First-principles data

Formula	Symmetry	Method	Cell volume (hexagonal axes, Z = 3) [Å³]
Fe5Co2Pt	R3m	MACE-MPA-0 (machine-learned potential)	297.8